Simulation summary

[DFT-r2SCAN] monoclinic Ba2O8Ru3 [C2/m]: VB1–VB2 splitting in the spin channel of the VBM = 0.00 eV
[r²SCAN+U] monoclinic CeCmCl5 [P21/m]: VB1–VB2 splitting in the spin channel of the VBM = 0.94 eV
[DFT-r2SCAN] hexagonal MnS8V4 [P63/mmc]: VB1–VB2 splitting in the spin channel of the VBM = 0.00 eV
[r²SCAN+U] monoclinic lithium cobalt phosphate [C2/c]: VB1–VB2 splitting in the spin channel of the VBM = 0.18 eV
[r²SCAN+U] KFe2O4(O2) [P-1]: VB1–VB2 splitting in the spin channel of the VBM = 0.00 eV
[r²SCAN+U] monoclinic Mg4Mn5O18Te3 [C2/c]: VB1–VB2 splitting in the spin channel of the VBM = 0.00 eV
[DFT-r2SCAN] monoclinic Cu2H2KO10Se2 [C2/m]: VB1–VB2 splitting in the spin channel of the VBM = 0.72 eV
[r²SCAN+U] monoclinic MoO6Sr4 [C2/c]: VB1–VB2 splitting in the spin channel of the VBM = 0.00 eV
[r²SCAN+U] cubic potassium manganese chloride: VB1–VB2 splitting in the spin channel of the VBM = 0.00 eV
[r²SCAN+rVV10] C18H16MnN5O4 [P-1]: VB1–VB2 splitting in the spin channel of the VBM = 0.30 eV
[r²SCAN+U+rVV10] rhombohedral Br6GeLi2Mn [R3]: VB1–VB2 splitting in the spin channel of the VBM = 0.14 eV
[r²SCAN+U] Li2CuCo2O6 [C2/m]: VB1–VB2 splitting in the spin channel of the VBM = 0.07 eV
[r²SCAN+U] monoclinic CaCrO3 [C2/c]: VB1–VB2 splitting in the spin channel of the VBM = 0.00 eV
[DFT-r2SCAN] triclinic CuF3Hg [P-1]: VB1–VB2 splitting in the spin channel of the VBM = 0.20 eV
[r²SCAN+rVV10] monoclinic Cl8HgK2Re [P2/m]: VB1–VB2 splitting in the spin channel of the VBM = 0.02 eV
[r²SCAN+U+rVV10] SrMnInCl5 [C2/c]: VB1–VB2 splitting in the spin channel of the VBM = 0.11 eV
[DFT-r2SCAN] CrN [Immm]: VB1–VB2 splitting in the spin channel of the VBM = 0.00 eV
[r²SCAN+U] monoclinic MgO4V2 [Cm]: VB1–VB2 splitting in the spin channel of the VBM = 0.15 eV
[r²SCAN+U] LiGd2MoO6 [C2/m]: VB1–VB2 splitting in the spin channel of the VBM = 1.73 eV
[DFT-r2SCAN] Sm2Fe2O3Se2 [I4/mmm]: VB1–VB2 splitting in the spin channel of the VBM = 0.20 eV
[DFT-r2SCAN] monoclinic AgCl8Li2Tc [C2/m]: VB1–VB2 splitting in the spin channel of the VBM = 0.31 eV
[r²SCAN+U] monoclinic Fe2O12Se4Sr [P2/m]: VB1–VB2 splitting in the spin channel of the VBM = 0.00 eV
[r²SCAN+U] rhombohedral FeO6SbZn2 [R3]: VB1–VB2 splitting in the spin channel of the VBM = 0.02 eV
[r²SCAN+rVV10] monoclinic C4H8Cl2CuN2O4 [C2/c]: VB1–VB2 splitting in the spin channel of the VBM = 0.00 eV
[r²SCAN+U] monoclinic Cr2HfO9Sr3 [C2]: VB1–VB2 splitting in the spin channel of the VBM = 0.03 eV
[r²SCAN+U] rhombohedral C2MgMnO6 [R-3]: VB1–VB2 splitting in the spin channel of the VBM = 0.01 eV
[r²SCAN+U] monoclinic Fe2H3KMo2O10 [C2/m]: VB1–VB2 splitting in the spin channel of the VBM = 1.11 eV
[r²SCAN+rVV10] NaRuCl5 [C2/c]: VB1–VB2 splitting in the spin channel of the VBM = 0.00 eV
[r²SCAN+U] Cs2Fe(SO4)2·6H2O [P21/c]: VB1–VB2 splitting in the spin channel of the VBM = 0.00 eV, energy offset to the valence-band maximum of the other spin channel = 1.48 eV
[DFT-r2SCAN] orthorhombic CrCuHfSe4 [Imma]: VB1–VB2 splitting in the spin channel of the VBM = 0.00 eV
[DFT-r2SCAN] trigonal AmF6Fr2 [P-3m1]: VB1–VB2 splitting in the spin channel of the VBM = 0.34 eV, energy offset to the valence-band maximum of the other spin channel = 2.12 eV
[r²SCAN+U] Sr2ZrVO6 [P-1]: VB1–VB2 splitting in the spin channel of the VBM = 1.22 eV